GGA-PBEsol predicts that tetragonal ScMnPb [P4/nmm] (remark: doubtful) has a magnetocrystalline anisotropy (positive for an easy axis) of 0.970 meV/atom and a magnetocrystalline anisotropy per volume (positive for an easy axis) of 7.887 MJ/m³.